Within EAM (force field), Ta6CuPd3 (Amm2) is found to have a volume of the conventional unit cell of 340.2 Å³, a number of formula units Z of 2 and a volume per atom of 17.01 Å³.
RuTl2RbF6 (Pmmn, No. 59) was studied in r²SCAN, where its cell volume V (Z = 2) equals 400.8 Å³.
CoMnW2B2 (Pmc2_1, No. 26) was studied in r²SCAN, where its unit-cell volume (12 atoms) equals 125.3 Å³.
Within GGA-PBEsol, ordered W0.6Mo0.4N (Cm, No. 8) is found to have a unit cell volume (20 atoms) of 200.2 Å³ and a volume per atom of 10.01 Å³.
orthorhombic antiperovskite Ba3GeO was studied in r2SCAN+rVV10, where its conventional cell volume equals 609.6 Å³, its number of atoms in the cell equals 20 and its volume per atom equals 30.48 Å³.
CrB-type molybdenum monoboride was studied in GGA-PBEsol, where its conventional cell volume (Z = 4) equals 81.27 Å³.
OsSm3 (Pnma, No. 62) was studied in r²SCAN, where its cell volume V (16 atoms) equals 452.6 Å³.
Within r²SCAN, CaLa2Zn9 (R-3m) is found to have a conventional cell volume (hexagonal axes, 36 atoms) of 689.8 Å³.
barium disulfide (Cmmm, No. 65) was studied in SevenNet-l3i5+D3(BJ) (machine-learned potential) (remark: doubtful: it relaxed to a cell whose proportions differ from the given one's by over 8%), where its cell volume equals 159.6 Å³, its number of formula units Z equals 2 and its volume per atom equals 26.59 Å³.
Within r2SCAN+rVV10, Pr4NaN2I7 (Pna2_1, No. 33) is found to have a unit cell volume of 1845 Å³, a number of formula units Z of 4 and a volume per atom of 32.94 Å³.
ordered Sc0.5Al0.5N (P3m1, No. 156) was studied in PBE+rVV10L, where its unit-cell volume equals 49.99 Å³ and its number of atoms in the cell equals 4.
Within HSE12s, InBiNa2S4 (P2/m, No. 10) is found to have a unit cell volume (Z = 1) of 179.3 Å³.
Within GGA-PBEsol, GaAl3Sb4 (Pm) is found to have a unit-cell volume of 233.0 Å³, a number of formula units Z of 1 and a volume per atom of 29.13 Å³.
Cr5Fe (Cmmm) was studied in PET-OMat-S (machine-learned potential), where its cell volume (Z = 2) equals 137.7 Å³ and its volume per atom equals 11.48 Å³.
Ga6Hg3S11 (P1, No. 1) was studied in GGA-PBEsol, where its volume of the unit cell (Z = 1) equals 450.8 Å³.
MnK2O2 (C222_1, No. 20) was studied in r²SCAN, where its unit cell volume (20 atoms) equals 351.2 Å³ and its volume per atom equals 17.56 Å³.